DFT results

a calculation of effective masses (r²SCAN on HSE06's structure, without spin-orbit coupling) predicts that Rb2ScInO4 (space group P2/m) has a mean hole mass of 2.40 mₑ, a density-of-states mass of the electrons of 0.37 mₑ, an electron mass in the lightest direction of 0.32 mₑ, an electron mass in the heaviest direction of 0.49 mₑ, an electrons' distance to the next band at their edge of 0.82 eV and a density-of-states mass of the holes of 9.71 mₑ. a calculation of effective masses (r²SCAN on HSE06's structure, without spin-orbit coupling) gives Cu4TiTe4 (space group P-43m) a mean hole mass of 0.757 mₑ, a density-of-states mass of the electrons of 13.202 mₑ, an electron mass in the lightest direction of 2.78 mₑ, an electron mass in the heaviest direction of 2.78 mₑ, an electrons' distance to the next band at their edge of 0.44 eV and a density-of-states mass of the holes of 3.869 mₑ. a calculation of effective masses (r²SCAN on HSE06's structure, without spin-orbit coupling) gives CaB2C2 (space group I4/mcm, #140) a mean hole mass of 0.53 mₑ, a density-of-states mass of the electrons of 1.09 mₑ, an electron mass in the lightest direction of 0.60 mₑ, an electron mass in the heaviest direction of 0.65 mₑ, an electrons' distance to the next band at their edge of 3.24 eV and a density-of-states mass of the holes of 1.74 mₑ. r²SCAN+rVV10, averaged at 300 K predicts that Tl2ZnS4 (space group P21/m) has a mean hole mass of 1.35 mₑ. PBE, averaged at 300 K gives HfSeI2 (space group C2/m) a mean hole mass of 1.05 mₑ. r²SCAN, averaged at 300 K predicts that low-barium disilicate has a mean hole mass of 4.24 mₑ. r²SCAN, averaged at 300 K predicts that TeS2 (tellurium disulfide) (space group P-3m1, #164) has a mean hole mass of 0.80 mₑ. r²SCAN, averaged at 300 K gives PbSr3O4 (space group Fmm2, #42) a mean hole mass of 0.47 mₑ. r²SCAN+rVV10, averaged at 300 K gives AgSr2LiAs2 (space group P-6m2, #187) a mean hole mass of 0.248 mₑ. a calculation of effective masses (r²SCAN on HSE06+D3's structure, without spin-orbit coupling) predicts that BiSBr (bismuth sulfobromide) (space group Pnma, #62) has a mean hole mass of 1.12 mₑ, a density-of-states mass of the electrons of 1.46 mₑ, an electron mass in the lightest direction of 0.27 mₑ, an electron mass in the heaviest direction of 1.56 mₑ, an electrons' distance to the next band at their edge of 0.36 eV and a density-of-states mass of the holes of 1.73 mₑ. r²SCAN, averaged at 300 K predicts that GaSeCl (space group Pnnm, #58) has a mean hole mass of 2.36 mₑ. r²SCAN, averaged at 300 K predicts that AlTlO2 (space group Fd-3m, #227) has a mean hole mass of 2.16 mₑ. r²SCAN+rVV10, averaged at 300 K gives CdZrO3 (space group R3c) a mean hole mass of 3.19 mₑ. r²SCAN+rVV10, averaged at 300 K gives BiMgK (space group P4/nmm, #129) a mean hole mass of 0.53 mₑ. r²SCAN+rVV10, averaged at 300 K predicts that Al3LuC3 (space group P6_3/mmc, #194) has a mean hole mass of 0.36 mₑ. r²SCAN, averaged at 300 K gives NbBiBa2O6 (space group Fm-3m, #225) a mean hole mass of 0.37 mₑ.